Computed values

## intermetallic Ba2Au6ZnGa [#166]
DFT (r2SCAN) results
width of the photon-energy range with hyperbolic dispersion: 0.00 eV
interband ε_2 averaged over 800–2500 nm: 34

## intermetallic Au8Zn2Sn [#12]
vdW-DF3-opt2 results
near-Fermi-level density of states (DOS, window half-width ≈ 0.4 eV): 0.278 states/eV per atom